DFT results

Formula  Space group  Method  Volume of the conventional unit cell [Å³]  Number of formula units Z  Volume per atom [Å³]
Ca4TeSe3  #221  PBEsol  215.5  1  26.94